Cu2ZnSiTe4 (space group Pmm2) (temperature: 600, doping: 20) was studied in a constant relaxation time in r2SCAN, where its Seebeck coefficient at 600 K and an electron concentration of 10²⁰ cm⁻³ in the constant relaxation time approximation equals -27 μV K⁻¹ and its Seebeck coefficient at 600 K and a hole concentration of 10²⁰ cm⁻³ in the constant relaxation time approximation equals 24 μV K⁻¹.